Calculated properties

At the DFT-r2SCAN level, Nb2SiC (P6_3/mmc, no. 194) (spin-orbit: if heavy) shows a 300 K resistivity of 8-nm-wide square nanowires from r2SCAN, corrected for spin-orbit interaction where applicable of 26.9 μΩ cm.